First-principles data

When In2PdGd [Cmcm] is calculated with r2SCAN, the Pd quadrupolar coupling magnitude is 63.2 MHz, the position of the highest-frequency peak in the palladium NQR spectrum is 18.9 MHz, the electric field gradient (EFG) Vzz at indium nuclei is 7.67 ×10²¹ V/m², the indium electric field gradient (EFG) asymmetry parameter is 0.11, the In quadrupolar coupling magnitude is 143 MHz and the position of the highest-frequency peak in the indium NQR spectrum is 23.8 MHz. We ran r2SCAN on Cs2NaAu3F12 [R-3] and found that its Na quadrupolar coupling magnitude is 1.10 MHz and its position of the highest-frequency peak in the sodium NQR spectrum is 0.548 MHz.